{"formula": "Y2C electride", "xc": "PBEsol", "volume of the conventional unit cell (hexagonal axes, 9 atoms) [Å³]": 200.5}
{"formula": "ZrHgF6", "sg": "R-3", "xc": "r²SCAN", "remark": "doubtful: it relaxed to a cell whose proportions differ from the given one's by over 8%", "volume of the conventional unit cell (hexagonal axes) [Å³]": 395.1, "number of formula units Z": 3}